With phonons alone in r²SCAN, at 300 K, we obtain for NaTl-type GaLi a mean free path of electrons at 300 K in r2SCAN, with any correction for spin-orbit coupling of 51.8 nm and a phonon-limited resistivity at 300 K in r2SCAN, with any correction for spin-orbit coupling of 37.64 μΩ cm.